DFT results

With r²SCAN+rVV10, we obtain for intermetallic ZrHg3Cd5 (space group #157) a total magnetic moment of 0.00 μB per formula unit. With r²SCAN+rVV10, we obtain for intermetallic CaIn2 (space group #194) a total magnetic moment of 0.00 μB per formula unit. Calculations on intermetallic TiCo4Rh (space group #216) with DFT-r2SCAN yield a total magnetic moment of 6.80 μB per formula unit. With DFT-r2SCAN, we obtain for the lanthanum palladium silicide LaPd5Si (space group #123) a total magnetic moment of 0.00 μB per formula unit. With DFT-r2SCAN, we obtain for the manganese iridium arsenide MnIr8As23 (space group #6) a total magnetic moment of 0.00 μB per formula unit. With PBE+D3(BJ), we obtain for LaVSe4 (space group P-6m2) (remark: another spin order may be lower) a total magnetic moment of 2.00 μB per formula unit. Calculations on Sr3HfRuO7 (space group I4mm) with DFT-PBE (remark: doubtful) yield a total magnetic moment of 2.10 μB per formula unit. Calculations on the chromium iron iridium nitride Cr3Fe3Ir2N2 (space group #69) with rev-vdW-DF2 (remark: doubtful; another spin order may be lower) yield a total magnetic moment of 2.70 μB per formula unit. Calculations on SrCaRuO4 (space group I4mm) with DFT (LDA) yield a total magnetic moment of 0.00 μB per formula unit. Calculations on intermetallic NbMnPb (space group #189) with vdW-DF-cx (remark: another spin order may be lower) yield a total magnetic moment of 2.81 μB per formula unit. Calculations on gamma-Ni2SiO4 with r²SCAN+U yield a total magnetic moment of 0.00 μB per formula unit. Calculations on the tungsten vanadium molybdenum oxide WV2MoO10 (space group #81) with vdW-DF-C09 (remark: another spin order may be lower) yield a total magnetic moment of 1.96 μB per formula unit.